palmierite-type Ba3P2O8, 600 K by r2SCAN => κL 1.0 W/mK, lattice thermal conductivity κ_pure of isotopically pure material 1.0 W/mK, phonon thermal conductivity for a grain size of 100 nm 0.96 W/mK, thermal diffusivity due to phonons 0.42 mm²/s, isochoric heat capacity per unit volume 2.50 MJ/(m³ K), heat-capacity-weighted anharmonic linewidth (% of frequency) 6.9
Ba3SnTeS4 (Cmcm), Sn on Ba's site, site 4c at 0 0.05 0.25 by r2SCAN+rVV10 with HSE06 band edges (remark: further charges may be stable; From another starting structure this defect rearranged the whole cell, so a lower form exists, its energies are upper limits, and its levels may be wrong) => double donor level (2+/1+) above Ev 0.10 eV, double donor level (2+/1+) below Ec 2.66 eV, donor level (1+/0) above Ev 0.39 eV, donor level (1+/0) below Ec 2.37 eV
HfTiO4 (P21212) by HSE06 => calculated minimum direct band gap 4.34 eV, calculated band-gap energy (incl. SOC) 4.34 eV, calculated lowest direct bandgap including spin-orbit interaction 4.34 eV [expt.: HfTiO4 (orthorhombic, Pbcn): optical gap 3.42 eV (nanostructure, nanocrystalline sputtered film, allowed indirect transition, optical transmission)]
Pt2Hf2Se7Te (#6) by SG4 => calculated band gap Eg 0.00 eV
Ti8C5(0001) deposited on hexagonal molybdenum ditelluride (0001) by r2SCAN+rVV10 with HSE06 band edges (remark: this method failed a lab check: a barrier's change between two metals on one substrate) => n-type Schottky barrier 0.43 eV, p-type Schottky barrier 0.77 eV
ZnNi4Sc3 (#166) by r2SCAN => wavelength of the reflectance dip 470 nm, reflectivity at the bottom of the spectral dip 39 %
GaPt4Ge (#123) by r2SCAN => mean ε2 over 800–2500 nm (interband only, no Drude term) 29
CaZrS3O12 (#161) by r2SCAN (remark: signs depend on the cell's orientation) => ionic Pockels coefficient r13 -1.36 pm/V, ionic Pockels coefficient r22 -0.72 pm/V, ionic Pockels coefficient r33 0.62 pm/V, ionic Pockels coefficient r51 -0.19 pm/V
CdDyCsSe3 (#63) by r2SCAN+rVV10 and r2SCAN => strongest IR peak position 113 1/cm, intensity of the strongest IR band 332 km/mol, total infrared intensity 937 km/mol, wavenumber of the highest-lying longitudinal polar phonon 222 1/cm
Pt4Ge4TeS3 (#146) by PET-MAD-S 1.6 (machine-learned potential) => polycrystalline transverse sound velocity 2.725 km s⁻¹, Debye temperature from elastic wave velocities 343.2 K
yttrium nitride (100)/Ag2BaGeS4(001) interface by r2SCAN+rVV10 => work of separation 0.736 J m⁻², shortest nearest-neighbour distance across the interface 2.28 Å, interface dipole barrier -0.842 eV
AuAg3Y2 (#99) by r2SCAN => E_form -0.48 eV atom⁻¹
ε-Ti2N (P42/mnm), +2.4% biaxial strain in the (100) plane by PBEsol => density of states N(E) averaged over approximately EF ± 0.2 eV 0.504 states/eV per atom, ΔE vs. the undeformed cell 15.50 meV/atom, average of the two in-plane principal stresses (tension taken as positive) 8.549 GPa
Cr2Sr6Li2ON8 (#2) by r2SCAN => average Bader charge of Li 0.87 e, average Bader charge of Sr 1.49 e, average Bader charge of Cr 1.73 e, average Bader charge of O -1.59 e, average Bader charge of N -1.57 e
YBr2F (#71) by HSE06 => calculated minimum direct band gap 4.88 eV, calculated band-gap energy (incl. SOC) 4.68 eV
AgCuMnCl6 (C2/c) by r2SCAN+U => plasma frequency 0.57 eV, root mean square (RMS) electron velocity on the Fermi surface 1.70 ×10⁵ m/s, ρ0 × λ 282 ×10⁻¹⁶ Ω m², minimum plasma frequency 0.25 eV, highest plasma frequency ωp in any direction 0.80 eV, best-axis ρλ 157 ×10⁻¹⁶ Ω m²
GaCoLa2O6 (#148) by r2SCAN+U => root-mean-square displacement of La along one axis at 0 K 0.033 Å, root-mean-square displacement of Co along one axis at 0 K 0.032 Å, root-mean-square displacement of Ga along one axis at 0 K 0.034 Å, root-mean-square displacement of O along one axis at 0 K 0.057 Å
CdTe, silicon atom occupying a tellurium lattice site, x_Si = 6.25% by PBEsol (remark: doubtful) => net μ_spin per cell 0.218 μB, largest local spin magnetic moment μ_spin 0.025 μB
RhTa4C2 (#63) by r2SCAN => N(EF) with SOC 0.46 per eV per atom, E_coh with spin-orbit coupling 7.84 eV atom⁻¹
L12 Rh3Zr by r2SCAN => CIELAB lightness L* 77, a* 12, CIELAB b* -4, CIELAB chroma C* 13
t-Te by LDA => calculated band gap Eg 0.00 eV [expt.: band gap 0.33 eV (hexagonal)]
ScTaV2O6 (R3) by r2SCAN+U => average QTAIM atomic volume of Sc 8.5 Å^3, average QTAIM atomic volume of Ta 9.2 Å^3, average QTAIM atomic volume of V 9.7 Å^3, average QTAIM atomic volume of O 12.6 Å^3
pyrochlore Ti2Y2O7, n-type conduction by r2SCAN with spin–orbit coupling => maximum S²σ/τ at 300 K 12 ×10¹⁰ W/(m K² s), maximum S²σ/τ at 600 K 29 ×10¹⁰ W/(m K² s), maximum S²σ/τ at 900 K 34 ×10¹⁰ W/(m K² s)
CsZnAlAs2 (Cmme) by r2SCAN+rVV10 => shear elastic modulus 14.0 GPa, Young's modulus 35.4 GPa, transverse contraction ratio 0.26, density 4.43 g/cm^3, bulk modulus under hydrostatic loading 24.5 GPa, AU 0.34
γ-Li3PS4 by r2SCAN => αe 1.79, electron polaron binding energy Ep 102 meV, polaron-renormalized electron effective mass 1.6 m0, Fröhlich electron-phonon coupling parameter for holes 1.98, E_bind of the hole polaron 112 meV, m* (hole polaron) 2.2 m0
CdMg4S5 (#119), chromium atom occupying a magnesium lattice site by HSE06 => double donor level (2+/1+) above Ev 0.20 eV, double donor level (2+/1+) below Ec 3.54 eV, donor level (1+/0) above Ev 1.23 eV, donor level (1+/0) below Ec 2.51 eV, acceptor level (0/1-) above Ev 3.19 eV, acceptor level (0/1-) below Ec 0.55 eV
ZnIrLaCa (#38) by PBEsol => B0 63 GPa
Al0.5625Ga0.4375As0.5P0.5/AlAs0.8125P0.1875 grown on GaP(001) by HSE06 with spin–orbit coupling => Ec(second layer) - Ec(first layer) -0.214 eV, Ev(first layer) - Ev(second layer) 0.057 eV, calculated Eg(first layer) 1.842 eV, calculated Eg(second layer) 1.685 eV
FeWTa2 (#225) by r2SCAN => DOS(EF) 0.58 per eV per atom
La2IBr5 (Pm) by r2SCAN+rVV10 => average electron effective mass 30.00 m0
Al4Mg4La5 (#87) by r2SCAN => plasma frequency 2.24 eV, root mean square (RMS) electron velocity on the Fermi surface 2.78 ×10⁵ m/s, ρ0 × λ 30.3 ×10⁻¹⁶ Ω m², minimum plasma frequency 2.16 eV, highest plasma frequency ωp in any direction 2.41 eV, best-axis ρλ 26.4 ×10⁻¹⁶ Ω m²
IrSbP (P21/c) by r2SCAN => bandgap pressure coefficient αP 9.6 meV/GPa, calculated band gap volume deformation potential -1.58 eV, calculated direct band gap deformation potential ∂Eg,dir/∂ln V -3.84 eV, bulk modulus under hydrostatic loading 164 GPa